First-principles data

Nb2CAs MAX phase by optB88-vdW (remark: the same as without the splitting, since it is a metal in optB88-vdW) -> highest vibrational frequency at Γ including longitudinal-transverse optical splitting 596 cm-1
CdHg2MgSe4 (space group I-42m), holes in the valence band by HSE06 + spin-orbit coupling -> maximum power factor per unit relaxation time (PF/τ) for Seebeck magnitudes ≥ 100 μV/K at 600 K 24 ×10¹⁰ W/(m K² s)
Pt2RhMgB (space group P4/mmm) by r2SCAN meta-GGA -> ε2^inter(0.5 eV) 27, ε2^inter(0.75 eV) 29, ε2^inter(1 eV) 39, ε2^inter(1.25 eV) 40, ε2^inter(1.5 eV) 36, ε2^inter(2 eV) 29
BiAc2Na3S6 (space group C2/m) by r2SCAN+rVV10 shifted to the HSE06 gap -> direct absorption edge (α = 1 μm⁻¹) 3.87 eV, calculated absorption threshold measured from the band-gap energy 0.28 eV, direct absorption edge (α = 10 μm⁻¹) 3.92 eV, α at 589 nm (direct transitions only) 0.00 per μm, ideal solar cell efficiency for a 0.5 μm thick absorber with direct absorption only 0.1 %